Computed values

r²SCANh predicts that Ga23Sn6IrO48 [No. 8] has a cell volume per atom of 11.5 Å3/atom.
r²SCAN shifted to the HSE06 gap predicts that brüggenite (Ca(IO3)2·H2O) has a refractive index in the long-wavelength limit of 1.88, an electronic part of the relative permittivity (εel) of 3.52, a refractive index n (λ = 589 nm) of 1.92, a zero-frequency electronic birefringence Δn(0) of 0.079, a birefringence at 589 nm of 0.086 and an Abbe number of 32. In experiments on it, the refractive index is 1.7985 (brueggenite, at 589 nm).